According to r2SCAN+rVV10, copper(I) dicyanamide (space group Cmcm) has a magnetic moment per atom of 0.0 Bohr magnetons per atom.
At the r2SCAN+rVV10 level, Al$_{3}$TlAs$_{4}$ (space group Pmn2$_{1}$) shows a magnetic moment per atom of 0.0 Bohr magnetons per atom.
According to HSE06, ErCoC (space group P42/mmc) (+1.6% uniaxial strain along [100]) has a magnetic moment per atom of 1.6 Bohr magnetons per atom.
At the r2SCAN+U level, beta-VO(SO4) (space group Pnma) shows a magnetic moment per atom of 0.0 Bohr magnetons per atom.
According to r²SCAN, IrPuKO$_{6}$ (space group C2/m) has a magnetic moment per atom of 0.1 Bohr magnetons per atom.
According to r2SCAN+U+rVV10, NH$_{4}$Co(HCO$_{2}$)Cl$_{2}$ (space group C2/c) has a magnetic moment per atom of 0.0 Bohr magnetons per atom.
At the HSE06 level, CoCa$_{2}$O$_{4}$ (space group P2$_{1}$/c) shows a magnetic moment per atom of 0.0 Bohr magnetons per atom.
According to rMS-RPBEl, NiMnCoFe$_{3}$ (space group P4mm) ((001)-plane biaxial strain: +0.8%) has a magnetic moment per atom of 1.9 Bohr magnetons per atom.
According to TASK, Cu$_{2}$NiFe (space group I$\bar{4}$m2) (same cell size and shape as FePtCu$_{2}$) has a magnetic moment per atom of 1.0 Bohr magnetons per atom.
According to r²SCAN, Sc$_{2}$Sb (space group P4/nmm) (remark: the magnetic order is undecided) has a magnetic moment per atom of 0.1 Bohr magnetons per atom.
According to r²SCAN, Al$_{2}$C$_{3}$N$_{6}$ (space group R$\bar{3}$c) has a magnetic moment per atom of 0.0 Bohr magnetons per atom.
According to r²SCAN, Pd$_{2}$Gd$_{2}$O$_{5}$ (space group P4$_{2}$/m) has a magnetic moment per atom of 0.0 Bohr magnetons per atom.
According to r2SCAN+rVV10, Si2O3(CO3) (space group Pmn21) has a magnetic moment per atom of 0.0 Bohr magnetons per atom.
According to LDA, InPt$_{2}$Cr (space group P4/mmm) ((001)-plane biaxial strain: -2.4%) has a magnetic moment per atom of 0.0 Bohr magnetons per atom.
According to r2SCAN+U, MoLi$_{3}$O$_{4}$ (space group Pmmn) has a magnetic moment per atom of 0.0 Bohr magnetons per atom.
According to r2SCAN+U, VGaFe$_{2}$O$_{6}$ (space group P2$_{1}$/m) has a magnetic moment per atom of 0.2 Bohr magnetons per atom.
At the r²SCAN level, ZnSc$_{3}$ (space group Imma) shows a magnetic moment per atom of 0.2 Bohr magnetons per atom.
At the r2SCAN+rVV10 level, NiTeMoO$_{6}$ (space group P2$_{1}$2$_{1}$2) (remark: not the ground state) shows a magnetic moment per atom of 0.2 Bohr magnetons per atom.
According to r2SCAN+rVV10, OsCs$_{2}$S$_{4}$ (space group P2$_{1}$/m) has a magnetic moment per atom of 0.0 Bohr magnetons per atom.
According to r²SCAN, FeAuBi4 (space group P2/m) has a magnetic moment per atom of 0.3 Bohr magnetons per atom.
According to r2SCAN+rVV10, ZrZn$_{3}$S$_{5}$ (space group P31m) has a magnetic moment per atom of 0.0 Bohr magnetons per atom.
At the r2SCAN+rVV10 level, NpBaNa$_{2}$Br$_{8}$ (space group P2/m) shows a magnetic moment per atom of 0.0 Bohr magnetons per atom.
At the r²SCAN level, BaCaMg (space group Imma) shows a magnetic moment per atom of 0.0 Bohr magnetons per atom.
According to r2SCAN+U+rVV10, KFe2PdBr8 (space group Cm) has a magnetic moment per atom of 0.6 Bohr magnetons per atom.